Calculated properties

compound; symmetry; case; functional; result
K4MgSb2; R-3m; element: K; PBEsol, harmonic; "ratio of upper to lower edge frequency of the lowest phonon band gap (PBEsol, 1 if no gap) 1.05; PBEsol zero-point energy 18.4 meV/atom; S_vib (298 K, PBEsol) 335.3 J/(mol K); isochoric heat capacity at T = 298 K from harmonic lattice dynamics (DFT-PBEsol) 170.1 J/(mol K); normalized first moment of the K partial phonon DOS (PBEsol) 89 cm-1; K RMS thermal displacement per Cartesian direction at 298 K from PBEsol 0.209 Å"
Ca2SbTe4Tl; Cmmm; -; PBEsol, harmonic; "ratio of upper to lower edge frequency of the lowest phonon band gap (PBEsol, 1 if no gap) 1; PBEsol zero-point energy 18.3 meV/atom; S_vib (298 K, PBEsol) 373.6 J/(mol K); isochoric heat capacity at T = 298 K from harmonic lattice dynamics (DFT-PBEsol) 195.2 J/(mol K)"